DFT results

Within r2SCAN+rVV10, Cu1 F1 O1 Tl1 (I2_12_12_1, orthorhombic) is found to have a crystallographic density Dx of 8.15 g cm⁻³, a formation energy ΔEcp relative to the most competing phases of 282 meV per atom, a cohesive energy of 3.62 eV atom⁻¹ and a Fermi-level density of states of 0.29 per eV per atom.